| formula | space group | case | functional | remark | result | experimental value |
|---|---|---|---|---|---|---|
| Tm3Al2 | No. 136 | - | r²SCAN | - | formation energy -0.39 eV per atom | - |
| Sr3ScTa2O9 | No. 164 | - | r²SCAN | - | electrons per atom (filled shells, Sc 3d) 1.3; band centre from the Fermi level (filled shells, Sc 3d) -6.28 eV; electrons per atom (filled shells, Ta 5d) 2.6; band centre from the Fermi level (filled shells, Ta 5d) -7.18 eV; electrons per atom (filled shells, O 2p) 5.1; band centre from the Fermi level (filled shells, O 2p) -6.23 eV | - |
| Ca3Mn3N5 | No. 2 | - | r2SCAN shifted to the HSE06 gap | - | calculated onset above band gap 0.05 eV; onset of direct absorption at 10 per μm 1.41 eV; direct absorption at 589 nm 24 per μm; efficiency of an ideal solar cell 0.5 μm thick by direct absorption 31.9 % | - |
| Ta5Cu | No. 65 | - | r²SCAN | - | field gradient Vzz (Cu) 0.72 ×10²¹ V/m²; field gradient's asymmetry (Cu) 0.52; quadrupole coupling size (Cu) 3.84 MHz; highest NQR line (Cu) 2.01 MHz | - |
| K2Ag | No. 191 | - | r²SCAN | - | unscreened plasma energy of free electrons 3.57 eV; least unscreened plasma energy over polarisations 3.48 eV; plasmonic quality −ε1/ε2 at 633 nm 0.52; sunlight absorbed by an opaque piece 44 % | - |
| CaPbTe2 | No. 166 | temperature: 300, mass of: Ca, mass: 207.2 | Boltzmann equation in r2SCAN, with Ca's mass set to 207.2 | - | share of the lattice thermal conductivity that is tunnelling between modes at 300 K by the Boltzmann equation in r2SCAN, with one element's mass changed 6.37 %; share of the heat-carrying phonons' scattering that is by four-phonon collisions at 300 K by the Boltzmann equation in r2SCAN, with one element's mass changed 15.0 %; free path beyond which half of the heat is carried at 300 K by the Boltzmann equation in r2SCAN, with one element's mass changed 14.2 nm; lattice thermal conductivity along a at 300 K by the Boltzmann equation in r2SCAN, with one element's mass changed 1.73 W/(m K); lattice thermal conductivity along b at 300 K by the Boltzmann equation in r2SCAN, with one element's mass changed 1.73 W/(m K); lattice thermal conductivity along c at 300 K by the Boltzmann equation in r2SCAN, with one element's mass changed 1.85 W/(m K) | - |
| amorphous Zr50Ti40Ba10 oxide | - | - | r2SCAN+rVV10 | a learned potential made the glass | density 4.85 g/cm³ | - |
| Ti2SnO6 | No. 141 | - | r2SCAN+rVV10 | - | formation energy -2.84 eV per atom | - |
| Ag2CrS2F | No. 164 | - | r2SCAN shifted to the HSE06 gap | - | refractive index at 589 nm (across c) 4.21; refractive index at 589 nm (along c) 3.31 | - |
| Mg3BN3 | No. 123 | Si-for-B substitution, at the allowed chemical potentials that minimize its formation energy | r2SCAN with HSE06 band edges | further charges may be stable | formation energy with Fermi level in mid gap 2.80 eV | - |
| Nb5Se2S2 | No. 12 | - | r²SCAN | - | unscreened plasma energy of free electrons 3.24 eV; least unscreened plasma energy over polarisations 2.81 eV; lowest plasmon 21.89 eV; sunlight absorbed by an opaque piece 44 %; daylight through a 10 nm film 25 %; width of hyperbolic range 0.00 eV | - |
| MnCoNi2 | No. 123 | - | r²SCAN | - | field gradient Vzz (Mn) 0.40 ×10²¹ V/m²; field gradient's asymmetry (Mn) 0.00; quadrupole coupling size (Mn) 3.19 MHz; highest NQR line (Mn) 0.958 MHz; field gradient Vzz (Co) 7.70 ×10²¹ V/m²; field gradient's asymmetry (Co) 0.00 | - |
| FrMgSb | P4/nmm | - | r2SCAN+rVV10 shifted to the HSE06 gap | - | calculated onset above band gap 0.42 eV; onset of direct absorption at 10 per μm 2.45 eV; direct absorption at 589 nm 3.4 per μm; efficiency of an ideal solar cell 0.5 μm thick by direct absorption 20.3 % | - |
| CsMg4BiSb2 | No. 123 | 121Sb Mössbauer spectrum | r2SCAN+rVV10 | - | isomer shift against InSb (Sb) 0.66 mm/s; quadrupole coupling (Sb) 0.63 mm/s; field gradient Vzz (Sb) -1.43 ×10²¹ V/m²; field gradient's asymmetry (Sb) 0.00 | - |
| BaAuSeF(1 1 0) slab | No. 67 | terminated by a half-occupied layer of Au over BaSeF, from the bulk band edges | HSE | - | surface electron affinity 2.17 eV | - |
| ZrVO2Cl2 | No. 25 | - | HSE | - | sizes of the largest moments within atomic spheres (V) 2.19 μB | - |
| fcc Au (111)/α-BiTaO4 (100), coincidence cell 2 | - | - | r2SCAN+rVV10 | this method failed a lab check: work of separation | work of separation 0.647 J/m² | - |
| Hf2TiRh3 | No. 164 | - | r²SCAN | - | interband ε2 (3 eV) 12; interband ε2 (5 eV) 13 | - |
| ZrW2Cr3N6 | No. 149 | - | MACE-MPA-0 (machine-learned potential) | - | bulk modulus 305 GPa | - |
| a-P0.8Al0.2O2.3/GaN stack | - | - | r2SCAN with hybrid band edges | a learned potential made the glass; this method failed a lab check: barrier for electrons | electron barrier 5.115 eV | - |
| fluorite-type SrCl2 | Fm-3m | - | LDA | doubtful: it includes the strain energy of another functional's geometry | formation energy -2.74 eV per atom | formation enthalpy = -828.9 kJ/mol (cubic, 298 K) |
| TiPdPtZn | I-4m2 | - | r²SCAN | - | unscreened plasma energy of free electrons 1.70 eV; least unscreened plasma energy over polarisations 1.55 eV; lowest plasmon 12.88 eV; sunlight absorbed by an opaque piece 45 %; daylight through a 10 nm film 18 %; width of hyperbolic range 0.00 eV | - |
| FeTe2O5 | No. 33 | - | HSE | - | sizes of the largest moments within atomic spheres (Fe) 3.48 μB | - |
| Ho2Mo2C3 | No. 12 | - | r²SCAN | - | states at the Fermi level 0.36 per eV per atom | - |